With r2SCAN+U, we obtain for Sr₂CrF₈ (C2/m) a saturation magnetic polarisation Js of 0.14 T.
Calculations on AcPa₃O₈ (R-3m) with DFT (r2SCAN) yield a saturation magnetic polarisation Js of 0.14 T and a spin polarization at the Fermi level of 100 %.
With DFT (r2SCAN), we obtain for Ru₂MnSi (P4/mmm) a saturation magnetic polarisation Js of 0.70 T and a spin polarization at the Fermi level of 67 %.
With DFT (r2SCAN), we obtain for Cr3Ni12In (P4/mmm) a saturation magnetic polarisation Js of 0.37 T and a spin polarization at the Fermi level of 85 %.
Calculations on ScZr₃In (Cmcm) with DFT (r2SCAN) yield a saturation magnetic polarisation Js of 0.050 T and a spin polarization at the Fermi level of -5 %.
Calculations on Sc3FeAg (P21/m) with DFT (r2SCAN) yield a saturation magnetic polarisation Js of 0.043 T and a spin polarization at the Fermi level of -44 %.
With DFT (r2SCAN), we obtain for Fe₂Co₃Pt₄ (C2/m) a saturation magnetic polarisation Js of 1.33 T and a spin polarization at the Fermi level of -60 %.
Calculations on Pd₅Pt₄Au (P4/mmm) with DFT (r2SCAN) yield a saturation magnetic polarisation Js of 0.19 T and a spin polarization at the Fermi level of -19 %.
With r2SCAN+rVV10, we obtain for UHSeS (R3m) a saturation magnetic polarisation Js of 0.15 T.
Calculations on Y₂Nb₄Al₃C₃ (C2/c) with DFT (r2SCAN) yield a saturation magnetic polarisation Js of 0.042 T and a spin polarization at the Fermi level of 10 %.
Calculations on VFe₈ (I4/mmm) with DFT (r2SCAN) yield a saturation magnetic polarisation Js of 1.96 T and a spin polarization at the Fermi level of -35 %.
Calculations on V₆Si₅ (Ibam) with DFT (r2SCAN) yield a saturation magnetic polarisation Js of 0.11 T and a spin polarization at the Fermi level of 16 %.
With r2SCAN+U, we obtain for SrCa₇Mn₇TiO₂₃ (P1) a saturation magnetic polarisation Js of 0.63 T and a spin polarization at the Fermi level of 100 %.
With DFT (r2SCAN), we obtain for AuTc(PO₄)₂ (P-1) a saturation magnetic polarisation Js of 0.15 T.
Calculations on K₂PuCl₅ (Pnma) with r2SCAN+rVV10 yield a saturation magnetic polarisation Js of 0.27 T.
Calculations on EuCrH₅ (Pnma) with DFT (r2SCAN) yield a saturation magnetic polarisation Js of 0.73 T and a spin polarization at the Fermi level of 71 %.
Calculations on FeNi5Al2 (Pbam) with DFT (r2SCAN) yield a saturation magnetic polarisation Js of 0.53 T and a spin polarization at the Fermi level of -56 %.
Calculations on K5Hg3F12 (P-62m) with DFT (r2SCAN) yield a saturation magnetic polarisation Js of 0.033 T and a spin polarization at the Fermi level of -100 %.
Calculations on Nb₂CrPd₉ (P4/mmm) with DFT (r2SCAN) yield a saturation magnetic polarisation Js of 0.28 T and a spin polarization at the Fermi level of 50 %.
Calculations on Rb₂KEuCl₆ (R-3m) with r2SCAN+rVV10 yield a saturation magnetic polarisation Js of 0.20 T.
With r2SCAN+U+rVV10, we obtain for Cs₃K₃MnBr₈ (R-3m) a saturation magnetic polarisation Js of 0.095 T.
With DFT (r2SCAN), we obtain for EuPdSbO6 (P-31c) a saturation magnetic polarisation Js of 0.59 T.
With DFT (r2SCAN), we obtain for MnPd₁₄Pt (Amm2) a saturation magnetic polarisation Js of 0.49 T and a spin polarization at the Fermi level of -67 %.
Calculations on Rh₂NbSn (I4/mmm) with DFT (r2SCAN) yield a saturation magnetic polarisation Js of 0.10 T and a spin polarization at the Fermi level of -21 %.
Calculations on BaPa₂F₁₁ (Ibam) with DFT (r2SCAN) yield a saturation magnetic polarisation Js of 0.041 T and a spin polarization at the Fermi level of 100 %.
With r2SCAN+rVV10, we obtain for SrEuBr2F2 (P4mm) a saturation magnetic polarisation Js of 0.64 T.
With DFT (r2SCAN), we obtain for Np₂AmO₆ (P-3m1) a saturation magnetic polarisation Js of 1.08 T and a spin polarization at the Fermi level of 100 %.
With r2SCAN+U, we obtain for TlIn2NpCl6 (C2/m) a saturation magnetic polarisation Js of 0.13 T.
With DFT (r2SCAN), we obtain for ScNbSi (P4/nmm) a saturation magnetic polarisation Js of 0.12 T and a spin polarization at the Fermi level of 16 %.
Calculations on CrTa2O6 (P42/mnm) with r2SCAN+U yield a saturation magnetic polarisation Js of 0.46 T and a spin polarization at the Fermi level of 99 %.
Calculations on Fe₃Ga₂ (R-3m) with DFT (r2SCAN) yield a saturation magnetic polarisation Js of 1.11 T and a spin polarization at the Fermi level of -35 %.
Calculations on ZrNi₆Ga (P4/mmm) with DFT (r2SCAN) yield a saturation magnetic polarisation Js of 0.057 T and a spin polarization at the Fermi level of -72 %.